Computed values

r2SCAN run on TiRu7O16 (Immm), at 300 K finished: phonon thermal conductivity = 15 W m-1 K-1, isotopically pure κ_ph = 15 W m-1 K-1, lattice thermal conductivity including grain-boundary scattering (100 nm grains) = 8.0 W m-1 K-1, phononic thermal diffusivity = 5.2 mm²/s, constant-volume heat capacity = 2.90 MJ/(m³ K), heat-capacity-weighted anharmonic linewidth-to-frequency ratio in percent = 1.4
r2SCAN+rVV10 run on ordered Ba0.5Sr0.25Ca0.25Te (P2/m, monoclinic), calculated at 300 K finished: phonon thermal conductivity = 4.5 W m-1 K-1, isotopically pure κ_ph = 4.6 W m-1 K-1, lattice thermal conductivity including grain-boundary scattering (100 nm grains) = 3.0 W m-1 K-1, phononic thermal diffusivity = 4.3 mm²/s, constant-volume heat capacity = 1.05 MJ/(m³ K), heat-capacity-weighted anharmonic linewidth-to-frequency ratio in percent = 1.3
r2SCAN run on sodium strontium bismuth oxide NaSr3BiO6 (R-3c, rhombohedral), calculated at 600 K finished: κ_L,a = 1.9 W m-1 K-1, lattice contribution to the b-axis thermal conductivity = 1.9 W m-1 K-1, lattice thermal conductivity κ_l in the c direction = 2.1 W m-1 K-1
r2SCAN+U run on beta-chromic arsenate, calculated at 600 K finished: phonon thermal conductivity = 8.1 W m-1 K-1, isotopically pure κ_ph = 8.1 W m-1 K-1, lattice thermal conductivity including grain-boundary scattering (100 nm grains) = 5.8 W m-1 K-1, phononic thermal diffusivity = 2.5 mm²/s, constant-volume heat capacity = 3.30 MJ/(m³ K), heat-capacity-weighted anharmonic linewidth-to-frequency ratio in percent = 2.5
r2SCAN+rVV10 run on strontium yttrium scandium telluride SrYScTe4 (P2/m, monoclinic), calculated at 600 K finished: phonon thermal conductivity = 1.6 W m-1 K-1, isotopically pure κ_ph = 1.6 W m-1 K-1, lattice thermal conductivity including grain-boundary scattering (100 nm grains) = 1.3 W m-1 K-1, phononic thermal diffusivity = 1.3 mm²/s, constant-volume heat capacity = 1.20 MJ/(m³ K), heat-capacity-weighted anharmonic linewidth-to-frequency ratio in percent = 3.6
r2SCAN run on LiSiON (Pca21, orthorhombic), calculated at 300 K finished: phonon thermal conductivity = 22 W m-1 K-1, isotopically pure κ_ph = 22 W m-1 K-1, lattice thermal conductivity including grain-boundary scattering (100 nm grains) = 12 W m-1 K-1, phononic thermal diffusivity = 8.3 mm²/s, constant-volume heat capacity = 2.59 MJ/(m³ K), heat-capacity-weighted anharmonic linewidth-to-frequency ratio in percent = 0.80
r2SCAN run on BaMnAsF (P4/nmm, tetragonal), calculated at 300 K finished: κ_L,a = 7.2 W m-1 K-1, lattice contribution to the b-axis thermal conductivity = 7.2 W m-1 K-1, lattice thermal conductivity κ_l in the c direction = 4.2 W m-1 K-1
r2SCAN+rVV10 run on barium palladium selenide BaPdSe2 (Cmcm, orthorhombic), calculated at 300 K finished: κ_L,a = 1.3 W m-1 K-1, lattice contribution to the b-axis thermal conductivity = 1.4 W m-1 K-1, lattice thermal conductivity κ_l in the c direction = 1.7 W m-1 K-1
r2SCAN run on manganese tetraphosphide (Cc, monoclinic), calculated at 600 K finished: phonon thermal conductivity = 19 W m-1 K-1, isotopically pure κ_ph = 19 W m-1 K-1, lattice thermal conductivity including grain-boundary scattering (100 nm grains) = 12 W m-1 K-1, phononic thermal diffusivity = 7.1 mm²/s, constant-volume heat capacity = 2.69 MJ/(m³ K), heat-capacity-weighted anharmonic linewidth-to-frequency ratio in percent = 0.46
r2SCAN run on potassium neodymium copper sulfide KNd2CuS4 (Cmcm, orthorhombic), calculated at 300 K finished: phonon thermal conductivity = 2.1 W m-1 K-1, isotopically pure κ_ph = 2.1 W m-1 K-1, lattice thermal conductivity including grain-boundary scattering (100 nm grains) = 1.5 W m-1 K-1, phononic thermal diffusivity = 1.3 mm²/s, constant-volume heat capacity = 1.57 MJ/(m³ K), heat-capacity-weighted anharmonic linewidth-to-frequency ratio in percent = 3.1
r2SCAN run on Sm3BeCrS7 (P63), at 300 K finished: phonon thermal conductivity = 2.5 W m-1 K-1, isotopically pure κ_ph = 2.5 W m-1 K-1, lattice thermal conductivity including grain-boundary scattering (100 nm grains) = 1.6 W m-1 K-1, phononic thermal diffusivity = 1.4 mm²/s, constant-volume heat capacity = 1.78 MJ/(m³ K), heat-capacity-weighted anharmonic linewidth-to-frequency ratio in percent = 1.5
r2SCAN+U run on Fe5O8 (C2/m), at 300 K finished: phonon thermal conductivity = 6.6 W m-1 K-1, isotopically pure κ_ph = 6.6 W m-1 K-1, lattice thermal conductivity including grain-boundary scattering (100 nm grains) = 4.6 W m-1 K-1, phononic thermal diffusivity = 2.2 mm²/s, constant-volume heat capacity = 2.94 MJ/(m³ K), heat-capacity-weighted anharmonic linewidth-to-frequency ratio in percent = 2.5
r2SCAN+rVV10 run on BaYAgTe2S (Cmcm), at 300 K finished: phonon thermal conductivity = 1.9 W m-1 K-1, isotopically pure κ_ph = 1.9 W m-1 K-1, lattice thermal conductivity including grain-boundary scattering (100 nm grains) = 1.4 W m-1 K-1, phononic thermal diffusivity = 1.4 mm²/s, constant-volume heat capacity = 1.38 MJ/(m³ K), heat-capacity-weighted anharmonic linewidth-to-frequency ratio in percent = 2.6
r2SCAN run on Ca2BN2F (Pnma, orthorhombic), calculated at 300 K finished: phonon thermal conductivity = 4.5 W m-1 K-1, isotopically pure κ_ph = 4.5 W m-1 K-1, lattice thermal conductivity including grain-boundary scattering (100 nm grains) = 3.7 W m-1 K-1, phononic thermal diffusivity = 2.0 mm²/s, constant-volume heat capacity = 2.25 MJ/(m³ K), heat-capacity-weighted anharmonic linewidth-to-frequency ratio in percent = 1.7
r2SCAN+U run on CoGaCrO4 (P4122), at 300 K finished: phonon thermal conductivity = 26 W m-1 K-1, isotopically pure κ_ph = 26 W m-1 K-1, lattice thermal conductivity including grain-boundary scattering (100 nm grains) = 9.5 W m-1 K-1, phononic thermal diffusivity = 8.7 mm²/s, constant-volume heat capacity = 2.95 MJ/(m³ K), heat-capacity-weighted anharmonic linewidth-to-frequency ratio in percent = 0.97
r2SCAN+U run on Mg(VO)2(PO4)2 (P21/c, monoclinic), calculated at 600 K finished: κ_L,a = 4.1 W m-1 K-1, lattice contribution to the b-axis thermal conductivity = 2.9 W m-1 K-1, lattice thermal conductivity κ_l in the c direction = 2.6 W m-1 K-1
r2SCAN run on La2ScSbO7 (Imma, orthorhombic), calculated at 300 K finished: phonon thermal conductivity = 3.7 W m-1 K-1, isotopically pure κ_ph = 3.7 W m-1 K-1, lattice thermal conductivity including grain-boundary scattering (100 nm grains) = 2.6 W m-1 K-1, phononic thermal diffusivity = 1.5 mm²/s, constant-volume heat capacity = 2.37 MJ/(m³ K), heat-capacity-weighted anharmonic linewidth-to-frequency ratio in percent = 2.8
r2SCAN+rVV10 run on gallium sulfide GaS2 (P-1, triclinic), calculated at 300 K finished: phonon thermal conductivity = 6.7 W m-1 K-1, isotopically pure κ_ph = 6.7 W m-1 K-1, lattice thermal conductivity including grain-boundary scattering (100 nm grains) = 4.6 W m-1 K-1, phononic thermal diffusivity = 4.0 mm²/s, constant-volume heat capacity = 1.65 MJ/(m³ K), heat-capacity-weighted anharmonic linewidth-to-frequency ratio in percent = 1.7
r2SCAN+U run on zinc cobalt tin oxide ZnCoSnO4 (Imma, orthorhombic), calculated at 300 K finished: κ_L,a = 19 W m-1 K-1, lattice contribution to the b-axis thermal conductivity = 25 W m-1 K-1, lattice thermal conductivity κ_l in the c direction = 20 W m-1 K-1
r2SCAN run on CdGaON (Pca21, orthorhombic), calculated at 600 K finished: κ_L,a = 5.9 W m-1 K-1, lattice contribution to the b-axis thermal conductivity = 5.6 W m-1 K-1, lattice thermal conductivity κ_l in the c direction = 7.4 W m-1 K-1
r2SCAN run on TlIO4 (I41/a), at 300 K finished: κ_L,a = 0.70 W m-1 K-1, lattice contribution to the b-axis thermal conductivity = 0.70 W m-1 K-1, lattice thermal conductivity κ_l in the c direction = 0.64 W m-1 K-1
r2SCAN run on magnesium zinc oxide MgZn2O3 (Imm2, orthorhombic), calculated at 600 K finished: phonon thermal conductivity = 14 W m-1 K-1, isotopically pure κ_ph = 15 W m-1 K-1, lattice thermal conductivity including grain-boundary scattering (100 nm grains) = 9.2 W m-1 K-1, phononic thermal diffusivity = 4.4 mm²/s, constant-volume heat capacity = 3.27 MJ/(m³ K), heat-capacity-weighted anharmonic linewidth-to-frequency ratio in percent = 2.3
r2SCAN run on SrTa2O6 (Pnma), at 300 K finished: κ_L,a = 3.7 W m-1 K-1, lattice contribution to the b-axis thermal conductivity = 8.0 W m-1 K-1, lattice thermal conductivity κ_l in the c direction = 3.6 W m-1 K-1
r2SCAN run on ordered Hf0.5Zr0.5C (P4/mmm, tetragonal), calculated at 600 K (remark: metallic, and in good metals electrons carry most of the heat; by r2SCAN, their part is 44 W/(m K) at 300 K; the lattice part leaves out scattering by electrons, so may be too high) finished: κ_L,a = 20 W m-1 K-1, lattice contribution to the b-axis thermal conductivity = 20 W m-1 K-1, lattice thermal conductivity κ_l in the c direction = 15 W m-1 K-1